| compound | symmetry | case | functional | remark | result |
|---|---|---|---|---|---|
| CuGaTeS | Cc | N on Te's site | r2SCAN with HSE06 band edges | - | trap level Et − Ev (0/−1) 0.04 eV; trap depth Ec − Et (0/−1) 1.59 eV |
| rhombohedral MgCdTe2 | R3m | vacancy on the Cd sublattice (V_Cd) | r2SCAN+rVV10 with HSE06 band edges | further charges may be stable | trap level Et − Ev (−1/−2) 1.15 eV; trap depth Ec − Et (−1/−2) 1.07 eV |